Simulation summary

AlB2-type hafnium diboride (space group No. 191), -3% uniaxial strain along [11-20] / TM / mean density of states in a window of roughly ±0.2 eV centred on E$_{F}$: 0.090 states/eV per atom / E(ε) − E(0): 17.55 meV/atom / uniaxial stress (tension positive): -19.61 GPa